At the PBEsol level, BaBi2 (C2/m) shows an elastic Debye temperature of 124.4 K.
According to MACE-MPA-0 (machine-learned potential), Ge₂MnTe₄ (C2/m) has an elastic Debye temperature of 152.7 K.
At the GFN1-xTB (tight binding) level, As₂In₅P₃ (Imm2) shows an elastic Debye temperature of 226.5 K.
According to PET-OMAD-S (machine-learned potential), AgBC₄NP₃ (R3m) has an elastic Debye temperature of 193.2 K.
At the PBEsol level, AlMgNi₂ (P4/mmm) shows an elastic Debye temperature of 443.8 K.
According to SevenNet-l3i5 (machine-learned potential), Mg2ScWO6 (C2/m) has an elastic Debye temperature of 545.9 K.
According to EAM (force field), Co₂Pd₅Pt (I4/mmm) has an elastic Debye temperature of 323.7 K.
At the PBEsol level, LaNaO₄Sn (P4/nmm) shows an elastic Debye temperature of 345.2 K.
At the PET-MAD-S 1.6 (machine-learned potential) level, Br₂Cl₂I₄K₃Rb (P1) shows an elastic Debye temperature of 123.4 K.
According to SOGGA, Bi₂S₃ (P2₁/m) has an elastic Debye temperature of 151.8 K.
At the PBEsol level, LiLu₂NbO₆ (P2₁/c) shows an elastic Debye temperature of 402.3 K.
At the PET-OMAD-S (machine-learned potential) level, B5P4Sb (Imm2) shows an elastic Debye temperature of 756.6 K.